Computed values

Ge5Si (R32), neutral interstitial Li, 48 atoms per supercell by r²SCAN -> maximum atomic displacement in the host lattice 0.069 angstrom
SnAlGa5 (P4/mmm), neutral interstitial C, 28 atoms per supercell by r²SCAN -> maximum atomic displacement in the host lattice 0.376 angstrom
Pd6AgYO8 (Pm-3), neutral native Pd interstitial, 32 atoms per supercell by r²SCAN -> maximum atomic displacement in the host lattice 1.180 angstrom
Al9Co2Y3 (Immm), neutral interstitial C, 28 atoms per supercell by r²SCAN -> maximum atomic displacement in the host lattice 0.644 angstrom